Computed values

- LaPt2Ga (No. 194): r²SCAN E_f -1.07 eV per atom
- VFe3 (No. 221): LDA (remark: doubtful) near-Fermi-level density of states (DOS, window half-width ≈ 0.2 eV) 1.292 states/eV per atom, mean Fermi velocity ⟨vF⟩ 2.820 10⁵ m/s, spin polarization near the Fermi level -23.48 %, largest on-site spin moment 1.467 Bohr magnetons
- BaSi4O9 (P-6c2), Al on Si's site, site 2c at 1/3 2/3 0: r2SCAN with HSE06 band edges (remark: further charges may be stable) zero-phonon line energy E_ZPL for capture of an electron by the defect with charge 0 4.70 eV, structural relaxation energy after a defect of charge 0 captures an electron 1.28 eV, mean phonon energy of the q → q − 1 electron-capture transition with q = 0 85 meV, lower bound on the Huang–Rhys factor S for electron capture in charge state 0 15.1, classical CC-diagram barrier to nonradiative electron trapping by a defect of charge 0 2.28 eV, Eem (radiative e⁻ capture, initial charge 0) 3.42 eV
- Fm-3m Xe(100) on Fm-3m BaO(100): r2SCAN+rVV10 interfacial work of separation 0.159 J m-2, closest atomic contact across the interface 3.69 Å, interfacial dipole energy 0.000694 eV
- Cu3SbSe4 (I-42m): r2SCAN+SOC (remark: The undoped crystal's own electrons and holes change the coefficient by 10 μV/K or more up to 10²¹ per cm³ at 300 K, up to 10²¹ at 600 K and up to 10²¹ at 900 K, and the second set's often at heavier doping and lower temperature too. Those values hang on the overlap, and on giving electrons and holes the same relaxation time. r2SCAN can close a real gap. HSE06 gives these bands no gap) Seebeck coefficient S of the undoped material at 300 K 22 μV K⁻¹, Seebeck coefficient S of the undoped material at 600 K 36 μV K⁻¹, Seebeck coefficient S of the undoped material at 900 K 44 μV K⁻¹
- Rb6AmO6 (No. 148): r2SCAN shifted to the HSE06 gap computed onset energy in excess of the band gap Eg 0.06 eV, direct absorption onset at α = 10 μm⁻¹ 3.00 eV, direct optical absorption coefficient α at λ = 589 nm 0.00 per μm, theoretical maximum power conversion efficiency of a 0.5 μm thick solar cell from direct absorption 7.8 %
- PbMgSnS3 (No. 44): r²SCAN ρ_calc 5.313 g/cm^3, average nearest-neighbour interatomic distance 2.701 Å, unit-cell parameter a 3.935 Å, length of lattice vector b 5.755 Å, unit-cell edge length c 12.32 Å, average nearest-neighbor distance at the 6-coordinate S site 2.864 Å
- Ag2Hg2I3 (No. 12): r2SCAN+rVV10 volume-normalized absorption cross section of a small nanosphere in water (400–700 nm) 7.5 μm²/μm³, volume-normalized absorption cross section of a small nanosphere in water (700–1350 nm) 9.4 μm²/μm³